Calculated properties

[r²SCAN + spin-orbit coupling] Cs4AuBr3 (Cmmm): r2SCAN band gap with spin-orbit coupling = 3.68 eV
[r2SCAN] Ti4Rh3 (R-3, No. 148): ω_p = 2.88 eV, r.m.s. Fermi speed = 2.33 ×10⁵ m/s, ρ·λ = 15.2 ×10⁻¹⁶ Ω m², lowest plasma frequency ω_p = 2.61 eV, highest plasma frequency ω_p in any direction = 3.36 eV, ρ × λ (best axis) = 11.8 ×10⁻¹⁶ Ω m²